Compound  Symmetry  Theory  Result
TaP(001)/In2O3(100), fit 2  -  r2SCAN+rVV10  shortest interatomic distance across the interface 1.78 Å
Na6WP4  P63mc, hexagonal  DFT (r2SCAN)  E_nonpolar − E_polar 219 meV per atom
SnTe3  C2/m, monoclinic  r2SCAN+rVV10  theoretical density 6.35 g/cm3; formation energy with respect to competing phases 88 meV per atom; cohesive energy of the solid 2.80 eV/atom; electronic density of states at the Fermi level N(EF) 0.43 per eV per atom
BaMnS3  Pnma  DFT (r2SCAN)  bulk elastic modulus 45 GPa
Ga2Se3(010)/SrTiO3(110)  -  r2SCAN+rVV10  ideal work of separation 1.02 J m⁻²; shortest interatomic distance across the interface 1.88 Å; interface dipole Δ 1.04 eV
Sc6Ga2Al  P-62m  DFT (r2SCAN)  number of 3d electrons per scandium atom in filled states 1.8; mean energy of the filled scandium 3d states measured from the Fermi level -1.23 eV; number of 4s electrons per gallium atom in filled states 1.3; mean energy of the filled gallium 4s states measured from the Fermi level -6.30 eV; number of 4p electrons per gallium atom in filled states 2.7; mean energy of the filled gallium 4p states measured from the Fermi level -1.84 eV
ScSAt  Pmmn, orthorhombic  r2SCAN+rVV10  Vzz at the Sc nucleus 0.66 ×10²¹ V/m²; scandium electric field gradient (EFG) asymmetry parameter 0.85; modulus of the scandium nuclear quadrupole coupling e²Qq/h 3.49 MHz; highest nuclear quadrupole resonance frequency of scandium 0.690 MHz; Vzz at the S nucleus -0.60 ×10²¹ V/m²; sulfur electric field gradient (EFG) asymmetry parameter 0.64
Sr2In3Ge2  C2/m  DFT (r2SCAN)  volume per atom 26.9 Å3/atom